MACE-MPA-0 (machine-learned potential) predicts that TaVN2 (space group P-3m1, no. 164) has a unit-cell volume of 119.4 Å³, a number of formula units Z of 3 and a volume per atom of 9.953 Å³.
r²SCAN predicts that α2-Ti3Al has a unit-cell volume (Z = 2) of 132.4 Å³ and a volume per atom of 16.55 Å³.
MACE-MPA-0 (machine-learned potential) gives K6O2Se (space group P-31m) a unit-cell volume (Z = 1) of 298.2 Å³.
SevenNet-l3i5 (machine-learned potential) gives B1 RbBr a unit-cell volume (8 atoms) of 349.6 Å³.
non-SCC DFTB (tight binding) gives SiO2 (space group Cc) a unit-cell volume of 343.2 Å³ and a number of atoms in the cell of 24.
r2SCAN+rVV10 predicts that Na2In2TeS3 (space group C2) has a unit-cell volume (16 atoms) of 448.0 Å³ and a volume per atom of 28.00 Å³.
PET-OMat-S (machine-learned potential) gives V2PdNiSi2 (space group R3m, no. 160) a unit-cell volume (hexagonal axes, 18 atoms) of 271.2 Å³ and a volume per atom of 15.07 Å³.
B3LYP predicts that rock-salt CaTe (space group Fm-3m) has a unit-cell volume (8 atoms) of 270.1 Å³ and a volume per atom of 33.76 Å³.
rev-vdW-DF2 gives BSe (space group R-3m, no. 166) a unit-cell volume (hexagonal axes, 12 atoms) of 195.2 Å³.
HSE gives NbTi5C3N3 (space group P4mm, no. 99) a unit-cell volume of 118.2 Å³, a number of formula units Z of 1 and a volume per atom of 9.848 Å³.
r2SCAN+U gives V2W2O11 (space group C2/m) a unit-cell volume of 395.1 Å³ and a number of formula units Z of 2.
r2SCAN+rVV10 predicts that K2NaRhCl6 (space group P-3m1) has a unit-cell volume (10 atoms) of 263.4 Å³.
r²SCAN gives Heusler Fe2TiGa a unit-cell volume of 211.8 Å³ and a number of formula units Z of 4.
MACE-MPA-0 (machine-learned potential) predicts that CoPd2NiSi4 (space group Pm, no. 6) has a unit-cell volume (Z = 1) of 106.7 Å³.
PBEsol+D3(BJ) predicts that Cd3GeO4 (space group P1, no. 1) has a unit-cell volume of 125.3 Å³ and a number of formula units Z of 1.
DFT-LDA gives LaB6 (space group Pm-3m, no. 221) a unit-cell volume of 69.07 Å³, a number of atoms in the cell of 7 and a volume per atom of 9.867 Å³.